Calculated properties

* Na2Tl3Br5, thin (100)-oriented layer, about 13 Å thick (on the ordered crystal's own axes): HSE06 hybrid DFT calculated band gap 3.37 eV
* Li2(OH)I (space group Pnma): r2SCAN meta-GGA nearest neighbours (O–H) 0.97 Å, nearest neighbours (Li–O) 1.93 Å, nearest neighbours (H–I) 2.75 Å
* Mg2C (space group Fm-3m), at 600 K: r2SCAN meta-GGA cubic forces at classical thermal displacements percent of harmonic 21, four phonon percent of heat carrying phonons scattering 17, tunnelling percent of conductivity 7
* HfZrGe2Sb2 (space group P4mm), Mössbauer signal from 121Sb nuclei: r2SCAN meta-GGA mean isomer shift against InSb 0.42 mm/s
* K2Pb(SeO4)2 (space group R-3m): r2SCAN meta-GGA energy above hull 0.0 meV/atom, cohesive energy 3.82 eV/atom, density 4.78 g/cm³, formation energy with spin-orbit coupling -1.310 eV/atom
* CaMgIn (space group I4/mmm): HSE06 hybrid DFT (remark: doubtful: it includes the strain energy of another functional's geometry) formation energy -0.31 eV/atom
* CaMgAuAl (space group C2/m): r2SCAN meta-GGA mean Bader basin volume (Ca) 14.8 Å³, mean Bader basin volume (Mg) 13.5 Å³, mean Bader basin volume (Au) 42.6 Å³, mean Bader basin volume (Al) 16.9 Å³
* Ba8Pd2PtIn (space group P2/m): r2SCAN meta-GGA electrons per atom (filled shells, In 5s) 1.8, band centre from the Fermi level (filled shells, In 5s) -5.11 eV, electrons per atom (filled shells, In 5p) 3.2, band centre from the Fermi level (filled shells, In 5p) -0.81 eV
* Ti2Nb4Zn3C3 (space group C2/c): r2SCAN meta-GGA nearest neighbours (Ti–C) 2.12 Å, nearest neighbours (Nb–C) 2.16 Å, nearest neighbours (Ti–Zn) 2.80 Å
* Cs6H3Br2Cl (space group C2/m): r²SCAN+rVV10 calculated band gap 3.38 eV
* C30H18N6 (space group P-1): r²SCAN+rVV10 shifted to the HSE06 gap refractive index at long wavelengths 1.92, electronic permittivity 3.70, refractive index at 589 nm 2.04, birefringence at long wavelengths 0.599, birefringence at 589 nm 0.743, Abbe number 8.1
* Ta5Ga2Ge (space group I4/mcm): r2SCAN meta-GGA shear modulus 120 GPa, Young's modulus 302 GPa, Poisson ratio 0.26, density 14 g/cm³, hydrostatic bulk modulus 206 GPa, universal anisotropy index 0.08